{"compound": "Ti2Si", "space_group": "Pnma", "method": "r2SCAN meta-GGA", "energy above hull [meV/atom]": 74, "cohesive energy [eV/atom]": 5.32, "states at Fermi level [per eV per atom]": 0.79, "unenhanced Sommerfeld coefficient [mJ/(mol K²)]": 5.58, "density [g/cm³]": 4.50}
{"compound": "AlLa3O", "space_group": "Pm-3m, no. 221", "method": "DFT (PBEsol)", "lowest optical phonon at the zone centre (negative if imaginary) [cm⁻¹]": 91.17, "mean linear thermal expansion coefficient at 300 K [10⁻⁶/K]": 9.504, "mean Grüneisen parameter at 300 K": 1.311, "heat capacity at constant pressure at 300 K [J/(mol K)]": 119.90, "entropy at 298.15 K [J/(mol K)]": 185.65}
{"compound": "Co4MnSe8", "space_group": "F-43m", "method": "r2SCAN meta-GGA", "energy above hull [meV/atom]": 42, "cohesive energy [eV/atom]": 3.65, "states at Fermi level [per eV per atom]": 0.17, "unenhanced Sommerfeld coefficient [mJ/(mol K²)]": 5.2, "density [g/cm³]": 6.07}
{"compound": "InTi", "space_group": "P4/mmm, no. 123", "method": "PBEsol, harmonic", "ratio of the lowest phonon gap's upper edge to its lower (1 if there is no gap) by PBEsol": 1, "zero-point energy by PBEsol [meV per atom]": 30.4, "vibrational entropy at 298 K by PBEsol [J/(mol K)]": 66.4}
{"compound": "Zr", "space_group": "R-3m", "system": "spin-orbit: if heavy", "method": "r2SCAN with the coupling to phonons", "Sommerfeld coefficient γ in r2SCAN, with any correction for spin-orbit coupling [mJ/(mol K²)]": 6.65, "observed": "Zr (hex, P63/mmc): Sommerfeld coefficient 2.8 mJ/(mol K²)"}
{"compound": "GaCoRe2", "space_group": "F-43m, no. 216", "method": "PBEsol+DMFT", "electronic heat capacity coefficient γ [mJ/(mol K²)]": 34.836}
{"compound": "Hf2TiC2", "space_group": "C2/m", "system": "(001) surface, 5.9 Å film", "method": "PBEsol+DMFT", "electronic heat capacity coefficient γ [mJ/(mol K²)]": 6.535}
{"compound": "Au2Y2Ca", "space_group": "P4/mbm, no. 127", "method": "r2SCAN meta-GGA", "energy above hull [meV/atom]": 40, "cohesive energy [eV/atom]": 4.18, "states at Fermi level [per eV per atom]": 0.97, "unenhanced Sommerfeld coefficient [mJ/(mol K²)]": 11.45, "density [g/cm³]": 7.87, "formation energy with spin-orbit coupling [eV/atom]": -0.784}
{"compound": "RhTmTe", "space_group": "F-43m, no. 216", "system": "element: Te", "method": "r2SCAN+rVV10, harmonic", "ratio of the lowest phonon gap's upper edge to its lower (1 if there is no gap) by r2SCAN": 1, "zero-point energy by r2SCAN [meV per atom]": 24.1, "vibrational entropy at 298 K by r2SCAN [J/(mol K)]": 114.9, "mean frequency of Te's vibrations by r2SCAN [cm⁻¹]": 136, "mean force constant of Te by r2SCAN [N/m]": 147, "root-mean-square displacement of Te along one axis at 0 K by r2SCAN [Å]": 0.0328}
{"compound": "Al14Sr13", "space_group": "C2/m, no. 12", "method": "r2SCAN meta-GGA", "energy above hull [meV/atom]": 27, "cohesive energy [eV/atom]": 2.97, "states at Fermi level [per eV per atom]": 0.40, "unenhanced Sommerfeld coefficient [mJ/(mol K²)]": 25.4, "density [g/cm³]": 3.12}
{"compound": "VScB4", "space_group": "P6/mmm, no. 191", "method": "r2SCAN meta-GGA", "energy above hull [meV/atom]": 0.0, "cohesive energy [eV/atom]": 6.46, "states at Fermi level [per eV per atom]": 0.21, "unenhanced Sommerfeld coefficient [mJ/(mol K²)]": 2.94, "density [g/cm³]": 4.39}
{"compound": "ScZnLa2S5", "space_group": "Cmc21, no. 36", "method": "r2SCAN meta-GGA", "energy above hull [meV/atom]": 51, "cohesive energy [eV/atom]": 5.21, "states at Fermi level [per eV per atom]": 0.20, "unenhanced Sommerfeld coefficient [mJ/(mol K²)]": 4.32, "density [g/cm³]": 4.68}